DFT results

When Mn₂Ge₃O₈ (No. 166) is calculated with harmonic phonons (r²SCAN+U+rVV10, with PBEsol+U's Born charges), the high-to-low edge ratio of the lowest vibrational band gap in r2SCAN with a Hubbard U correction (1 if no gap exists) is 1.01, the vibrational zero-point energy at the r2SCAN+U level is 74.6 meV/atom, the S_vib (298 K, r2SCAN+U) is 205 J/(mol K) and the harmonic isochoric heat capacity at 298 K from r2SCAN with a Hubbard U correction is 235 J/(mol K). When K₂LiGaBi₂ (No. 72) is calculated with r²SCAN+rVV10, quasi-harmonic to first order, at constant pressure, with the electrons' part, if any, the r2SCAN-calculated heat capacity Cp at 300 K is 148.2 J/(mol K).